First-principles data

With the study of adsorption in HSE06+D4 (starting from r2SCAN's structures), we obtain for the (31-1) surface of HfAu9 in C2/m a ΔE_ads(COOH) at the HSE06-D4 level of -1.74 eV, a HSE06-D4 relative adsorption energy ΔΔE_ads(COOH − HCOO) of 0.86 eV and a ΔE_ads(HCOO) at the HSE06-D4 level of -2.60 eV.